First-principles data

When graphite (C) (P6₃/mmc, no. 194) is calculated with rVV10, the unit-cell volume (4 atoms) is 35.45 Å³.
We ran DFT (PBEsol) on SrPtF₆ (R3̄m, no. 166) and found that its volume of the unit cell (hexagonal axes) is 317.4 Å³ and its number of formula units Z is 3.
We ran SevenNet-l3i5 (machine-learned potential) on Ag₂La₂ON₃ (Pm, no. 6) and found that its unit cell volume (Z = 1) is 124.3 Å³.
We ran r2SCAN meta-GGA on CaY₂H₄ (R3̄m, no. 166) and found that its cell volume V (hexagonal axes) is 329.1 Å³ and its number of atoms in the cell is 21.
When HfTa₂TiO₈ (Cmmm, no. 65) is calculated with DFT (PBE), the conventional cell volume is 286.8 Å³ and the number of atoms in the cell is 24.
When CaAlF5 (P21/c) is calculated with r2SCAN meta-GGA, the cell volume V is 360.4 Å³ and the number of atoms in the cell is 28.
We ran optPBE-vdW on Hf₄Te₃SH₄Br₄ (R3m, no. 160) and found that its unit cell volume (hexagonal axes, Z = 3) is 1014 Å³.
When Hf2Ir2BiSb (P-4m2) is calculated with PET-OMAD-S (machine-learned potential), the unit-cell volume (6 atoms) is 126.5 Å³.
When InGaP₂ (P3m1, no. 156) is calculated with GFN1-xTB (tight binding), the unit cell volume is 96.48 Å³ and the number of formula units Z is 1.
When SrRh₃Si₂ (Imma, no. 74) is calculated with r2SCAN meta-GGA, the cell volume V is 395.0 Å³, the number of atoms in the cell is 24 and the volume per atom is 16.46 Å³.
When NbZr2S3Te3 (Cm) is calculated with HSE06+D3(BJ), the cell volume (Z = 2) is 419.7 Å³.
When NaVN₂ (R3, no. 146) is calculated with r2SCAN meta-GGA, the unit cell volume (hexagonal axes, 36 atoms) is 568.1 Å³.
We ran r2SCAN meta-GGA on Pb2CdWO6 (R3) and found that its unit cell volume (hexagonal axes) is 425.1 Å³ and its number of atoms in the cell is 30.
When Ba4Se2STe (Pmmm) is calculated with DFT-LDA, the unit cell volume is 279.4 Å³ and the number of formula units Z is 1.
We ran DFT (PBE) on dyscrasite (Ag₃Sb) (Pmm2, no. 25) and found that its unit cell volume is 80.64 Å³ and its number of formula units Z is 1.
When HfO₂ (P4₂/nmc, no. 137) is calculated with PET-OMat-S (machine-learned potential), the unit cell volume is 67.50 Å³ and the number of formula units Z is 2.
We ran r2SCAN meta-GGA on La₄Ga₂Sn₅ (C2/m, no. 12) and found that its unit-cell volume is 654.7 Å³ and its number of formula units Z is 2.
We ran HSE06+D3(BJ) on AlSe (Fm-3m) and found that its unit cell volume (8 atoms) is 150.8 Å³.
We ran HSE06+D3 on AgGaP₂Se₆ (C2, no. 5) and found that its volume of the unit cell (20 atoms) is 483.1 Å³.
When AlBP₂ (P4̄m2, no. 115) is calculated with AM05, the unit cell volume (4 atoms) is 63.75 Å³.
When In₃Sb (Pmm2, no. 25) is calculated with r2SCAN meta-GGA, the volume of the conventional unit cell is 111.3 Å³ and the number of formula units Z is 1.
When PtNi (R3̄m, no. 166) is calculated with SevenNet-l3i5 (machine-learned potential), the conventional cell volume (hexagonal axes, 6 atoms) is 81.04 Å³.
When bct Sn (I4/mmm, no. 139) is calculated with DFT (PBEsol), the unit cell volume (2 atoms) is 52.60 Å³ and the volume per atom is 26.30 Å³.
We ran PBE0-1/3 on SSe2 (P41212) and found that its unit cell volume (Z = 4) is 313.6 Å³.